compound	space group	theory	binding energy of chains [meV/Å]	binding energy of chains without the dispersion term [meV/Å]
OsBr3	P63/mcm	r2SCAN+D3	164	44